Simulation summary

tetragonal molybdic anhydride (MoO3) [#129]
functional: PBE
unit cell volume: 119.1 Å³
number of atoms in the cell: 8
volume per atom: 14.88 Å³

YScN2 [Pmmn]
functional: r2SCAN
conventional cell volume (8 atoms): 104.7 Å³